DFT results

Within PET-OMat-S (machine-learned potential), BaCuAg2In (I4mm) (ε_[001] = +1.5%, uniaxial) is found to have a strain energy per atom of 0.287 meV per atom and a uniaxial tensile stress (negative in compression) of 0.210 GPa.